First-principles data

[r2SCAN+rVV10] LiMgInO3 in Imm2: energy of formation = -2.33 eV/atom
[DFT (r2SCAN)] LaPd2ZnAl in P4/nmm: energy of formation = -0.79 eV/atom
[r2SCAN+U] LiCoInF6 in P42nm: energy of formation = -2.76 eV/atom
[DFT (r2SCAN)] Cr5C2Se in Cmmm: energy of formation = -0.04 eV/atom
[revTPSS] LaMn2P2 in I4/mmm: energy of formation = -0.99 eV/atom
[DFT (r2SCAN)] ordered Hf0.5Zr0.5N in P63/mmc: energy of formation = -1.97 eV/atom
[HSE06+D3(BJ)] ordered In1.5Al0.5Se3 in Cm: energy of formation = -0.70 eV/atom
[HSE06+D3(BJ)] GeS in Pmma (remark: doubtful: it includes the strain energy of another functional's geometry): energy of formation = -0.31 eV/atom; vs measured: GeS (orthorhombic, Pnma): formation enthalpy -69 kJ/mol
[BEEF-vdW] PbCu2O2 in C2/c: energy of formation = -0.73 eV/atom
[DFT-PBEsol] CrNi2Te4 in C2/m: energy of formation = -0.20 eV/atom
[r2SCAN+rVV10] C14H10BrF3O4 in P-1: energy of formation = -0.47 eV/atom
[MACE-MPA-0 (machine-learned potential)] Ru4Co4NiRh3 in Fmm2: energy of formation = 0.11 eV/atom
[DFT (r2SCAN)] Co8Mn7CrS16 in P2: energy of formation = -0.77 eV/atom
[mBEEF] BaYSe2Cl in P4/mmm: energy of formation = -2.24 eV/atom
[DFT (r2SCAN)] olivine-type Mn2SiS4 in Pnma: energy of formation = -0.97 eV/atom
[r2SCAN+rVV10] SrSn2P2 in R-3m: energy of formation = -0.62 eV/atom